Computed values

Calculations on IrRu3 (#12) with PBEsol+DMFT yield a γ of 10.640 mJ/(mol K²).